Simulation summary

formula  symmetry  functional  result
Mo$_{2}$FeS$_{4}$  C2/c  r2SCAN  average spin moment per Fe atom including induced moments 3.8 Bohr magnetons
MnMgAc$_{2}$S$_{5}$  Cmc2$_{1}$  r2SCAN  average spin moment per Mn atom including induced moments 4.91 Bohr magnetons
CrTl$_{3}$Rb$_{3}$Cl$_{8}$  C2/m  r2SCAN+U+rVV10  average spin moment per Cr atom including induced moments 4 Bohr magnetons
ScLa$_{2}$As$_{2}$  P4/mbm  r2SCAN  average spin moment per Sc atom including induced moments 0.63 Bohr magnetons
RhSc$_{2}$Y  Pnma  r2SCAN  average spin moment per Sc atom including induced moments 0.28 Bohr magnetons
Al$_{8}$Fe$_{4}$Eu  I4/mmm  r2SCAN+U  average spin moment per Eu atom including induced moments 7.17 Bohr magnetons; average spin moment per Fe atom including induced moments 2.01 Bohr magnetons
HgGdCsSe$_{3}$  Cmcm  r2SCAN+rVV10  average spin moment per Gd atom including induced moments 7 Bohr magnetons
OsLu$_{2}$LiO$_{6}$  P2$_{1}$/c  r2SCAN  average spin moment per Os atom including induced moments 3 Bohr magnetons
CrGaZnO$_{4}$  Imma  r2SCAN+U  average spin moment per Cr atom including induced moments 3 Bohr magnetons
MnLiKI$_{4}$  I-4  r2SCAN+U+rVV10  average spin moment per Mn atom including induced moments 5 Bohr magnetons
GaMnNd$_{3}$S$_{7}$  P6$_{3}$  r2SCAN  average spin moment per Mn atom including induced moments 4.92 Bohr magnetons
InNi$_{4}$  I4/m  r2SCAN  average spin moment per Ni atom including induced moments 0.39 Bohr magnetons
Ti2CoGa2  I41/amd  r2SCAN  average spin moment per Ti atom including induced moments 0.31 Bohr magnetons
FeNaCs$_{2}$F$_{6}$  Fm-3m  r2SCAN+U  average spin moment per Fe atom including induced moments 5 Bohr magnetons
RhF$_{4}$ (rhodium tetrafluoride)  P2$_{1}$/c  r2SCAN+rVV10  average spin moment per Rh atom including induced moments 1 Bohr magnetons
post-perovskite CoNaF$_{3}$  -  r2SCAN+U  average spin moment per Co atom including induced moments 3 Bohr magnetons
RbOsCl2F6  Pmmn  r2SCAN+rVV10  average spin moment per Os atom including induced moments 3 Bohr magnetons
NbF4  I4/mmm  r2SCAN+rVV10  average spin moment per Nb atom including induced moments 1 Bohr magnetons